DFT results

| compound | symmetry | system | method | result |
|---|---|---|---|---|
| Y4SnGeSe2 | I-4m2 | - | r²SCAN+rVV10 | energy above hull 36 meV/atom; cohesive energy 5.36 eV/atom; states at Fermi level 0.14 per eV per atom; unenhanced Sommerfeld coefficient 2.64 mJ/(mol K²); density 5.66 g/cm³; formation energy with spin-orbit coupling -1.570 eV/atom |
| ordered CuS0.5Te0.5 | P-4m2, no. 115 | ε_biax = +2.4% in the (100) plane, all other strains zero | PBEsol+DMFT | electronic heat capacity coefficient γ 2.712 mJ/(mol K²) |
| EuI2 | P21/c, no. 14 | - | r²SCAN+rVV10 | vibrational entropy (50 K) 39.6 J/(mol K); vibrational entropy (100 K) 81.6 J/(mol K); vibrational entropy (200 K) 130.8 J/(mol K); vibrational entropy (298 K) 159.9 J/(mol K); vibrational entropy (600 K) 212.1 J/(mol K); vibrational entropy (1000 K) 250.2 J/(mol K) |
| Ba2Pt3SnO12 | Cm | - | r²SCAN | energy above hull 121 meV/atom; cohesive energy 4.52 eV/atom; states at Fermi level 0.26 per eV per atom; unenhanced Sommerfeld coefficient 11.2 mJ/(mol K²); density 7.54 g/cm³; formation energy with spin-orbit coupling -1.296 eV/atom |
| BaAgIn2Ga | I4mm, no. 107 | - | r²SCAN | energy above hull 0.0 meV/atom; cohesive energy 2.98 eV/atom; states at Fermi level 0.37 per eV per atom; unenhanced Sommerfeld coefficient 4.30 mJ/(mol K²); density 6.92 g/cm³ |
| Eu3Rh8B6 | Fmmm, no. 69 | - | r²SCAN | energy above hull 0.0 meV/atom; cohesive energy 5.83 eV/atom; states at Fermi level 0.53 per eV per atom; unenhanced Sommerfeld coefficient 21.2 mJ/(mol K²); density 9.58 g/cm³ |
| NiAs-type IrSn | P63/mmc, no. 194 | - | r²SCAN | energy above hull 0.0 meV/atom; cohesive energy 5.45 eV/atom; states at Fermi level 0.37 per eV per atom; unenhanced Sommerfeld coefficient 1.74 mJ/(mol K²); density 13.3 g/cm³; formation energy with spin-orbit coupling -0.228 eV/atom |
| Sc2Ni3Ge4 | Cmce, no. 64 | - | r²SCAN+DMFT at 600 K with a fixed double counting | magnetic ions' share of the states at the poorer edge of the gap by DMFT, taken as 0 if there is no gap or a wide band sets it 0.00 %; electronic heat capacity coefficient by DMFT 10.71 mJ/(mol K²) |